compound, space group, system, method, remark, conduction-band effective mass [m_e]
LiHF, No. 69, -, r2SCAN+rVV10, -, 0.91
tin dioxide (SnO2), No. 164, "two-dimensional structure, layer count 1", r2SCAN+D3(BJ), -, 0.35
Ca2Zr3O8, No. 12, -, r²SCAN, -, 1.20
LiCdPO4, No. 33, -, r²SCAN, -, 0.47
AgV2AsO8, No. 164, -, r²SCAN, -, 2.00
Ge2Bi2Se5, -, "two-dimensional structure, biaxially strained in plane by +0.5%", mTASK, -, 0.15
RbNaSeO3, No. 164, -, r²SCAN, -, 1.20
lead(II) oxide (PbO), No. 129, -, rev-vdW-DF2, -, 0.27
magnesium orthotellurate (Mg3TeO6), No. 146, -, r²SCAN, -, 0.48
CaCuScTe2Se, No. 63, -, r²SCAN, -, 0.65
CsCO, No. 139, -, r²SCAN, -, 0.56
Al2SiTe, I-42d, -, HSE, doubtful, 0.33
Sr2FeCuO4, C2/m, 2 + 2 superlattice, r²SCAN, not the ground state, 3.91
C12H14CdI2N2, No. 15, -, r2SCAN+rVV10, -, 2.00
Mg9Si5, No. 176, -, HSE, -, 0.22
Al2S3, I41md, -, GGA-PBEsol, -, 0.41
Na3CuO3, P42/mnm, -, r²SCAN, -, 6.90
LaCe2UO8, No. 47, -, r2SCAN+U, -, 11.00
Mg2Sn2PAs3, C2, -, optB86b-vdW, -, 0.07
Cs2AgCrI6, Fm-3m, -, r2SCAN+U+rVV10, -, 0.71
InBPSb, No. 160, -, PBEsol+D3, -, 0.31
strontium ferromolybdate (Sr2FeMoO6), No. 14, -, r2SCAN+U, -, 0.76
ZnMnO3, Cmcm, -, r²SCAN, doubtful, 1.28
Gd2CN2O2, No. 164, -, HSE, -, 0.74